Simulation summary

Na3TlAt4 [Cmmm] by r²SCAN+rVV10 -> energy above hull 16 meV/atom, density 6.06 g/cm³, formation energy with spin-orbit coupling -0.954 eV/atom
LaFeGe3 [I4mm] by r²SCAN + spin-orbit coupling -> magnetic anisotropy constant -0.15 MJ/m³, spin magnetisation 0.14 T